r2SCAN+SOC gives negative charge carriers (e⁻) in 6R-CaGe2 (remark: The undoped crystal's own electrons and holes change the coefficient by 10 μV/K or more up to 10²¹ per cm³ at 300 K, up to 10²¹ at 600 K and up to 10²¹ at 900 K, and the second set's often at heavier doping and lower temperature too. Those values hang on the overlap, and on giving electrons and holes the same relaxation time. r2SCAN can close a real gap. HSE06 gives these bands no gap) an absolute Seebeck coefficient S(T = 300 K) at doping level N = 1e+18 cm⁻³ of -45 uV/K, an absolute Seebeck coefficient S(T = 300 K) at doping level N = 1e+19 cm⁻³ of -45 uV/K, an absolute Seebeck coefficient S(T = 300 K) at doping level N = 1e+20 cm⁻³ of -46 uV/K and an absolute Seebeck coefficient S(T = 300 K) at doping level N = 1e+21 cm⁻³ of -38 uV/K.

r2SCAN meta-GGA gives LuNbO4 (P2/c) a Lu-projected ⟨ωph⟩ of 129 cm-1, a Nb-projected ⟨ωph⟩ of 265 cm-1 and an O-projected ⟨ωph⟩ of 449 cm-1.

r2SCAN with HSE06 band edges predicts that Li on Al's site in K2LiAlP2 (Ibam) (remark: further charges may be stable) has an unpaired electron count at charge -1 of 1 and an unpaired electron count at charge -2 of 0.00.

r2SCAN meta-GGA gives olivine-type NaTbGeO4 a modulus of elasticity in shear of 47.3 GPa, an E of 122 GPa, a Poisson's coefficient ν of 0.29, a crystallographic density Dx of 5.41 g/cm3, a bulk modulus (K) of 95.9 GPa and a universal anisotropic index of 0.02.

r2SCAN meta-GGA gives Ta2NbMo (F-43m) a 5d-projected electron count per Ta site in the occupied bands of 4.0, a centre of gravity of the occupied Ta 5d states with respect to the Fermi energy of -1.78 eV, a 4d-projected electron count per Nb site in the occupied bands of 4.3, a centre of gravity of the occupied Nb 4d states with respect to the Fermi energy of -1.88 eV, a 4d-projected electron count per Mo site in the occupied bands of 5.3 and a centre of gravity of the occupied Mo 4d states with respect to the Fermi energy of -1.93 eV.

mBJ gives BaAgPS4 (I-4) a calculated energy band gap of 3.38 eV.

r2SCAN meta-GGA gives the lanthanum magnesium nickel antimonide La2MgNi3Sb4 (P-4m2) a bare intraband plasma frequency ħω_p of 2.71 eV, a lowest unscreened intraband plasma energy over electric-field directions of 2.16 eV, a lowest plasmon frequency of 14.55 eV, a solar energy absorption of an opaque layer of 49 %, a luminous transmittance of a 10 nm thick film of 27 % and a spectral extent of optical hyperbolicity of 0.00 eV.

r2SCAN meta-GGA predicts that a-Si0.9Al0.1N1.3 in contact with 4H-SiC (remark: a learned potential made the glass) has a dielectric film density of 2.785 g/cm3 and an insulator's high-frequency relative permittivity ε∞ of 3.900.